First-principles data

aluminum monoselenide [R-3m] by r²SCAN+D3(BJ) -> unit cell volume (hexagonal axes) 299.9 Å³, number of formula units Z 6
perovskite potassium trifluorozincate [Pm-3m] by r²SCAN, at 300 K with vibrations -> unit cell volume 67.45 Å³, number of formula units Z 1
SnGeO2F4 [C2/m] by r²SCAN+rVV10 -> unit cell volume 370.9 Å³, number of atoms in the cell 32
hcp Pd [P63/mmc] by DFT-PBE -> unit cell volume 30.73 Å³, number of atoms in the cell 2
CaNiSb [F-43m] by DFT-r2SCAN -> unit cell volume 261.2 Å³, number of formula units Z 4, volume per atom 21.77 Å³
TlPbNdBr6 [P-31c] by r²SCAN+rVV10 -> unit cell volume 684.4 Å³, number of formula units Z 2
Cr4C5 [I4/m] by DFT-HSE06 -> unit cell volume (Z = 2) 151.9 Å³
Cs4CrOsP4 [C2/m] by r²SCAN+rVV10 -> unit cell volume (40 atoms) 1273 Å³, volume per atom 31.82 Å³
NiCu3 [I4/mmm] by PET-OMat-S (machine-learned potential) -> unit cell volume (Z = 2) 91.80 Å³
Mg4PdRh [Cmmm] by vdW-DF3-opt2 -> unit cell volume (12 atoms) 209.3 Å³, volume per atom 17.44 Å³
CaCu3B2 [P6/mmm] by DFT-r2SCAN -> unit cell volume (6 atoms) 71.54 Å³
SnZr2S3Se3 [P3m1] by vdW-DF3-opt2 -> unit cell volume 215.9 Å³, number of formula units Z 1